Task: estimate the r2SCAN+rVV10 result for orthorhombic Hf₂Ti₃Ge₄ [Pnma].
Answer: unit cell volume (Z = 4) 598.3 Å³

Task: estimate the DFT-r2SCAN result for tetragonal KTlCl₄ [I4₁/a].
Answer: unit cell volume 734.0 Å³ and number of formula units Z 4

Q: What does r2SCAN+SOC give for trigonal Cd₄S₃Se [P3m1]?
A: The unit cell volume (8 atoms) is 209.7 Å³ and the volume per atom is 26.21 Å³.

Q: What does PET-OMat-S (machine-learned potential) give for rhombohedral Al₂PAs [R-3m]?
A: The unit cell volume (hexagonal axes) is 551.4 Å³ and the number of formula units Z is 6.

Task: estimate the DFT-PBEsol result for PtCoNiAl3 [P4mm].
Answer: unit cell volume 74.55 Å³ and number of formula units Z 1

Q: What does DFT (LDA) give for InHgS [P4/mmm]?
A: The unit cell volume (Z = 1) is 77.58 Å³.

Task: estimate the PET-OMat-S (machine-learned potential) result for tetragonal Y₂TiCoSi₂ [P-4m2].
Answer: unit cell volume (Z = 1) 113.3 Å³ and volume per atom 18.88 Å³

Task: estimate the PBE0 result for monoclinic CsHS₃ [P2₁].
Answer: unit cell volume (Z = 2) 294.6 Å³

Q: What does DFT-PBEsol give for tetragonal ScZrN₂ [P4/mmm]?
A: The unit cell volume (4 atoms) is 45.76 Å³.

Task: estimate the DFT-HSE06 result for Sr2Ca2SbBiO [I4mm].
Answer: unit cell volume (Z = 2) 396.5 Å³

Q: What does r2SCAN+U give for rhombohedral NaLi₂CeBr₆ [R3]?
A: The unit cell volume (hexagonal axes, Z = 3) is 862.2 Å³.

Task: estimate the BEEF-vdW result for orthorhombic Ta₂RuRhGaAl [Amm2].
Answer: unit cell volume 186.3 Å³ and number of formula units Z 2

Q: What does MACE-MPA-0 (machine-learned potential) give for TiMoCN [R3m]?
A: The unit cell volume (hexagonal axes, Z = 3) is 119.1 Å³.

Task: estimate the DFT-PBE result for cubic CrSbTe [P2₁3].
Answer: unit cell volume (Z = 4) 294.6 Å³

Q: What does DFT-HSE06 give for orthorhombic InAg₂Bi [Pmmn]?
A: The unit cell volume (Z = 2) is 190.8 Å³.

Task: estimate the DFT-PBEsol result for tetragonal BaIrGe [P4/nmm].
Answer: unit cell volume 164.8 Å³, number of atoms in the cell 6 and volume per atom 27.47 Å³

Q: What does DFT-r2SCAN give for cubic Mn₃CoSi [P2₁3]?
A: The unit cell volume is 247.6 Å³ and the number of atoms in the cell is 20.

Q: What does MACE-MPA-0 (machine-learned potential) give for Fe5CoRh2 [P42/mmc]?
A: The unit cell volume (16 atoms) is 204.0 Å³.

Task: estimate the DFT-r2SCAN result for monoclinic Na₂CN₂ [C2/m].
Answer: unit cell volume 127.8 Å³ and number of formula units Z 2

Q: What does MEAM (force field) give for tetragonal Ti₃Pd₄ [I4/mmm]?
A: The unit cell volume (14 atoms) is 215.6 Å³.

Task: estimate the PET-MAD-S 1.6 (machine-learned potential) result for trigonal RaAs₂O₆ [P-31m].
Answer: unit cell volume (9 atoms) 126.1 Å³

Q: What does DFT-r2SCAN give for cubic PdHfF₆ [Fm-3m]?
A: The unit cell volume is 576.6 Å³, the number of atoms in the cell is 32 and the volume per atom is 18.02 Å³.

Task: estimate the MS-B86bl result for orthorhombic TaB [Pnma].
Answer: unit cell volume 89.77 Å³, number of atoms in the cell 8 and volume per atom 11.22 Å³

Q: What does r2SCAN+rVV10 give for tetragonal ScTi₂Co₃ [P4/mmm]?
A: The unit cell volume (Z = 1) is 83.52 Å³ and the volume per atom is 13.92 Å³.

Q: What does DFT-PBEsol give for tetragonal Ta₆PtPd [P4/mmm]?
A: The unit cell volume is 134.4 Å³, the number of atoms in the cell is 8 and the volume per atom is 16.80 Å³.

Q: What does DFT-r2SCAN give for monoclinic PbGe₃Sn₈S₈Te₂Se₂ [Cm]?
A: The unit cell volume (Z = 2) is 1310 Å³.

Q: What does DFT-PBEsol give for cubic Be₄IrAl [F-43m]?
A: The unit cell volume (Z = 4) is 225.0 Å³.

Q: What does DFT-r2SCAN give for hexagonal TbZnGe [P6₃/mmc]?
A: The unit cell volume (12 atoms) is 241.9 Å³.

Q: What does DFT-PBE give for tetragonal Mo₂Ga₅ [P4/mbm]?
A: The unit cell volume is 228.3 Å³, the number of atoms in the cell is 14 and the volume per atom is 16.31 Å³.

Q: What does SevenNet-l3i5 (machine-learned potential) give for orthorhombic Fe₃CoPdNi [Amm2]?
A: The unit cell volume (Z = 2) is 147.2 Å³ and the volume per atom is 12.27 Å³.

Q: What does DFT-PBE give for tetragonal Ga₂PAs [P-4m2]?
A: The unit cell volume is 181.0 Å³, the number of formula units Z is 2 and the volume per atom is 22.63 Å³.

Task: estimate the DFT-HSE06 result for monoclinic KZnAsO₄ [C2].
Answer: unit cell volume (14 atoms) 245.5 Å³ and volume per atom 17.53 Å³